DFT results

LuCoSi2 (P6_3/mmc) / r2SCAN meta-GGA / cell volume (8 atoms): 120.0 Å³ / volume per atom: 15.00 Å³
rock-salt thorium monocarbide / PET-OMATPES (a learned potential that was trained on r2SCAN), at its own relaxed structure and not DFT's / volume of the conventional unit cell (Z = 4): 154.3 Å³ / volume per atom: 19.29 Å³
In4LaY (F-43m) / mBEEF / volume of the conventional unit cell (24 atoms): 623.5 Å³
Ag2Ga12Te19 (P1) / r2SCAN+rVV10 / unit cell volume (Z = 1): 1084 Å³
SiGeC2 (Cm) / DFT-LDA / unit cell volume: 262.2 Å³ / number of formula units Z: 6 / volume per atom: 10.92 Å³
CaSiF6 (Fm-3m) / r2SCAN meta-GGA / unit-cell volume: 486.7 Å³ / number of formula units Z: 4
HfTiPd2W2 (Imm2) / HSE06 hybrid DFT / unit cell volume (12 atoms): 203.6 Å³
CuCrS2 (copper chromium disulfide) (R3m) / DFT (PBEsol) / unit cell volume (hexagonal axes, 12 atoms): 188.2 Å³
V2WMoS8 (P-6m2) / rev-vdW-DF2 / unit-cell volume (12 atoms): 209.7 Å³ / volume per atom: 17.47 Å³
MgBeSe2 (P3m1) / PET-MAD-S 1.6+D3(BJ) (machine-learned potential) / volume of the unit cell: 84.94 Å³ / number of atoms in the cell: 4
Hf2Zr2NbC3N2 (Imm2) / DFT (PBEsol) / volume of the unit cell (20 atoms): 236.5 Å³
LaYTe6 (Amm2) / r2SCAN+rVV10 / unit-cell volume (16 atoms): 498.6 Å³ / volume per atom: 31.16 Å³
2H epsilon-gallium selenide / r2SCAN+D3(BJ) / volume of the unit cell: 195.8 Å³ / number of formula units Z: 4 / volume per atom: 24.47 Å³
Pt2HfSn (P6_3/mmc) / DFT (PBE) / unit cell volume (Z = 2): 151.8 Å³ / volume per atom: 18.98 Å³
Hf3CO4 (Cmcm) / r2SCAN meta-GGA / unit cell volume (32 atoms): 450.2 Å³ / volume per atom: 14.07 Å³
MgHg2STe2 (P3m1) / DFT (PBEsol) / unit cell volume: 183.1 Å³ / number of atoms in the cell: 6 / volume per atom: 30.51 Å³
PdCd3 (Pm-3m) / LAK / unit-cell volume: 81.74 Å³ / number of formula units Z: 1
TaSb2 (tantalum diantimonide) (C2/m) / PET-OMAD-S (machine-learned potential) / volume of the conventional unit cell (Z = 4): 265.7 Å³ / volume per atom: 22.15 Å³
HfTiNbCu (P4mm) / DFT (PBEsol) / conventional cell volume: 66.41 Å³ / number of atoms in the cell: 4
Sc2Ge3 (Immm) / r2SCAN meta-GGA / cell volume V (Z = 2): 189.0 Å³
ZrSnS4 (P-3m1) / r2SCAN+rVV10 / volume of the unit cell (Z = 1): 137.5 Å³
Mg2YWO6 (R3) / DFT (PBEsol) / unit cell volume (hexagonal axes, Z = 3): 340.4 Å³ / volume per atom: 11.35 Å³
LiZn2GaS4 (I-42m) / HSE06 hybrid DFT / volume of the conventional unit cell: 318.8 Å³ / number of atoms in the cell: 16
Ni3Au2Zn3 (P-4m2) / CHGNet 0.3.0 (machine-learned potential) / unit cell volume (8 atoms): 110.8 Å³